Simulation summary

| Formula | Space group | Theory | Result |
|---|---|---|---|
| La3CuSnSe3 | Cc | r2SCAN | unit cell volume (Z = 4) 834.6 Å³ |
| AlCu | P-6m2 | EAM (force field) | unit-cell volume (2 atoms) 25.70 Å³; volume per atom 12.85 Å³ |
| TaWS2Se2 | P-6m2 | rev-vdW-DF2 | conventional cell volume 121.1 Å³; number of atoms in the cell 6 |
| Ba6Pt5O15 | R32 | PET-OMat-S (machine-learned potential) | cell volume V (hexagonal axes, 78 atoms) 1273 Å³; volume per atom 16.32 Å³ |
| zinc-blende InSb | F-43m | HSE06 | unit cell volume 280.1 Å³; number of formula units Z 4 |
| AlPS2Se2 | P1 | MACE-MPA-0 (machine-learned potential) | volume of the conventional unit cell 153.6 Å³; number of formula units Z 1 |
| GaBO3 (gallium borate) | P6322 | r2SCAN | unit cell volume 87.20 Å³; number of formula units Z 2; volume per atom 8.720 Å³ |
| LaZrTi | P4/nmm | r2SCAN | volume of the unit cell (6 atoms) 150.4 Å³ |
| ordered Ga1.5Al1.5SbN2 | Cm | PBEsol | volume of the unit cell 360.1 Å³; number of atoms in the cell 24; volume per atom 15.01 Å³ |
| AgY2Sc | P4/mmm | PBEsol | cell volume V (Z = 1) 101.2 Å³; volume per atom 25.31 Å³ |
| HfTi2Sn | Pmmm | GAM | volume of the unit cell 77.59 Å³; number of atoms in the cell 4 |
| La2AgSi | Fm-3m | WC | conventional cell volume 410.9 Å³; number of atoms in the cell 16 |